First-principles data

Task: estimate the r2SCAN+rVV10 result for Pb2Bi2Te5 (space group P-3m1).
Answer: phonon entropy at 50 K 113.4 J/(mol K), phonon entropy at 100 K 235.8 J/(mol K), phonon entropy at 200 K 380.7 J/(mol K), phonon entropy at 298 K 468.9 J/(mol K), phonon entropy at 600 K 624.6 J/(mol K) and phonon entropy at 1000 K 738.9 J/(mol K)

Q: What does DFT (r2SCAN) give for Ba3(PSe4)(PO4) (space group P-1)?
A: The phonon entropy at 50 K is 74 J/(mol K), the phonon entropy at 100 K is 176 J/(mol K), the phonon entropy at 200 K is 321 J/(mol K), the phonon entropy at 298 K is 422 J/(mol K), the phonon entropy at 600 K is 623 J/(mol K) and the phonon entropy at 1000 K is 781 J/(mol K).

Task: estimate the DFT (r2SCAN) result for AgZnAsS3 (space group Cc).
Answer: phonon entropy at 50 K 32.4 J/(mol K), phonon entropy at 100 K 79.2 J/(mol K), phonon entropy at 200 K 154.8 J/(mol K), phonon entropy at 298 K 207.6 J/(mol K), phonon entropy at 600 K 307.2 J/(mol K) and phonon entropy at 1000 K 382.8 J/(mol K)

Q: What does DFT (r2SCAN) give for ZrIn3 (space group I4/mmm)?
A: The phonon entropy at 50 K is 22.8 J/(mol K), the phonon entropy at 100 K is 66.4 J/(mol K), the phonon entropy at 200 K is 126.8 J/(mol K), the phonon entropy at 298 K is 164.8 J/(mol K), the phonon entropy at 600 K is 233.2 J/(mol K) and the phonon entropy at 1000 K is 284.0 J/(mol K).

Q: What does DFT (r2SCAN) give for Ca3P3N7 (space group P2/c)?
A: The phonon entropy at 50 K is 13 J/(mol K), the phonon entropy at 100 K is 51 J/(mol K), the phonon entropy at 200 K is 134 J/(mol K), the phonon entropy at 298 K is 208 J/(mol K), the phonon entropy at 600 K is 381 J/(mol K) and the phonon entropy at 1000 K is 530 J/(mol K).

Q: What does DFT (r2SCAN) give for thallium pentaphosphide (TlP5) (space group Pmc21)?
A: The phonon entropy at 50 K is 37.2 J/(mol K), the phonon entropy at 100 K is 75.6 J/(mol K), the phonon entropy at 200 K is 138.6 J/(mol K), the phonon entropy at 298 K is 186.6 J/(mol K), the phonon entropy at 600 K is 283.2 J/(mol K) and the phonon entropy at 1000 K is 357.6 J/(mol K).

Task: estimate the DFT (r2SCAN) result for phoenicochroite (lead chromate oxide) (Pb2CrO5).
Answer: phonon entropy at 50 K 41.6 J/(mol K), phonon entropy at 100 K 95.2 J/(mol K), phonon entropy at 200 K 176.0 J/(mol K), phonon entropy at 298 K 234.4 J/(mol K), phonon entropy at 600 K 355.2 J/(mol K) and phonon entropy at 1000 K 452.0 J/(mol K)

Task: estimate the DFT (r2SCAN) result for Ca2MnAlSe5 (space group Cmc21).
Answer: phonon entropy at 50 K 43.2 J/(mol K), phonon entropy at 100 K 123.3 J/(mol K), phonon entropy at 200 K 246.6 J/(mol K), phonon entropy at 298 K 328.5 J/(mol K), phonon entropy at 600 K 480.6 J/(mol K) and phonon entropy at 1000 K 594.0 J/(mol K)

Q: What does DFT (r2SCAN) give for BaSn(BO3)2 (space group R-3)?
A: The phonon entropy at 50 K is 17 J/(mol K), the phonon entropy at 100 K is 53 J/(mol K), the phonon entropy at 200 K is 123 J/(mol K), the phonon entropy at 298 K is 180 J/(mol K), the phonon entropy at 600 K is 312 J/(mol K) and the phonon entropy at 1000 K is 427 J/(mol K).

Q: What does r2SCAN+rVV10 give for Ba3CaSe4 (space group Cmmm)?
A: The phonon entropy at 50 K is 52.8 J/(mol K), the phonon entropy at 100 K is 145.6 J/(mol K), the phonon entropy at 200 K is 268.8 J/(mol K), the phonon entropy at 298 K is 345.6 J/(mol K), the phonon entropy at 600 K is 483.2 J/(mol K) and the phonon entropy at 1000 K is 584.8 J/(mol K).

Task: estimate the DFT (r2SCAN) result for Zn4MnSe5 (space group Cm).
Answer: phonon entropy at 50 K 50 J/(mol K), phonon entropy at 100 K 136 J/(mol K), phonon entropy at 200 K 274 J/(mol K), phonon entropy at 298 K 366 J/(mol K), phonon entropy at 600 K 535 J/(mol K) and phonon entropy at 1000 K 661 J/(mol K)

Q: What does DFT (r2SCAN) give for M′-neodymium orthotantalate (NdTaO4)?
A: The phonon entropy at 50 K is 8.4 J/(mol K), the phonon entropy at 100 K is 31.2 J/(mol K), the phonon entropy at 200 K is 80.4 J/(mol K), the phonon entropy at 298 K is 121.8 J/(mol K), the phonon entropy at 600 K is 211.8 J/(mol K) and the phonon entropy at 1000 K is 284.4 J/(mol K).